First-principles data

r²SCAN run on LiHgZn2F8 (Cmmm) finished: magnetic moment per formula unit = 0.00 μB
r²SCAN run on Li₂SiF₆ (lithium fluorosilicate) (R3) finished: magnetic moment per formula unit = 0.00 μB